{"compound": "Mg₆Bi₂PN", "space_group": "Fm-3m", "system": "electron transport", "method": "HSE06 with spin–orbit coupling", "peak thermoelectric power factor per relaxation time at room temperature [×10¹⁰ W/(m K² s)]": 7.7, "peak thermoelectric power factor per relaxation time at 600 K [×10¹⁰ W/(m K² s)]": 27, "peak thermoelectric power factor per relaxation time at 900 K [×10¹⁰ W/(m K² s)]": 54}
{"compound": "Y4OS3", "space_group": "Cmmm", "method": "HSE06", "volume [Å³ per atom]": 19.1}